First-principles data

Sr2Pt2Cu in Immm was studied in r2SCAN meta-GGA, where its electrical resistivity of a square nanowire 8 nm wide at 300 K (r2SCAN) equals 21.1 micro-ohm cm.